First-principles data

Crystal; Symmetry; System; Theory; Median mean free path of heat-carrying phonons [nm]; Median velocity of the phonons responsible for heat conduction [km s⁻¹]; Median heat-carrier lifetime [ps]
Sb₄Te₃; R3̄m; 300 K; r2SCAN+rVV10; 10; 1.2; 7.8
IrP2; P21/c; at 300 K; r2SCAN; 300; 3.6; 76
Ga₂Te₂S; Cc; 600 K; r2SCAN+rVV10; 33; 1.7; 18
HgZn₃Te₄; Pmn2₁; 300 K; r2SCAN+rVV10; 71; 1.6; 50
half-Heusler ScRhTe; -; 300 K; r2SCAN; 47; 2.5; 17
MgSb₂Se₄; C2/m; 600 K; r2SCAN+rVV10; 11; 1.8; 5.8
LuTiO₃Cl; C2/m; 300 K; r2SCAN; 20; 2.6; 8.2
skutterudite CeRu₄P₁₂; -; 300 K; r2SCAN; 59; 3.4; 16
Ba₂Y(CO₃)₂F₃; Pbcn; 600 K; r2SCAN; 8.8; 2.4; 3.4
alpha-ZrF₄; -; 600 K; r2SCAN; 9.9; 3.8; 2.2
MgTe; Fm3̄m; 300 K; r2SCAN+rVV10; 48; 2.5; 22
Cr₃Pt; Pm3̄n; 300 K; r2SCAN; 48; 2.4; 20
B₄C; Cm; 300 K; r2SCAN; 390; 8.7; 39
Ca₆PtO₈; Fm3̄m; 600 K; r2SCAN; 29; 3.4; 8.2
LaAlO₃; Imma; 300 K; r2SCAN; 4.4; 3.7; 1.1
Sr2Al6O11; Pnnm; at 600 K; r2SCAN; 1.7; 2.4; 0.92